DFT results

We ran r2SCAN on triclinic C₃O₈Sc₁₀ (P1̄) and found that its conventional cell volume is 249.3 Å³ and its number of formula units Z is 1.